DFT results

At the r2SCAN+rVV10 level, amorphous 81.9ZrO2-6.4Al2O3-11.7TiO2 (mol%) (remark: a learned potential made the glass) shows a harmonic cV at 500 K of 0.592 J g⁻¹ K⁻¹ and a harmonic cV at 600 K of 0.613 J g⁻¹ K⁻¹.

At the r2SCAN+rVV10 level, amorphous As28Ge28Te23Se21 (remark: a learned potential made the glass) shows a harmonic cV at 100 K of 0.203 J g⁻¹ K⁻¹, a harmonic cV at 150 K of 0.240 J g⁻¹ K⁻¹, a harmonic cV at 200 K of 0.258 J g⁻¹ K⁻¹, a harmonic cV at 250 K of 0.267 J g⁻¹ K⁻¹, a harmonic cV at 300 K of 0.273 J g⁻¹ K⁻¹ and a harmonic cV at 400 K of 0.278 J g⁻¹ K⁻¹.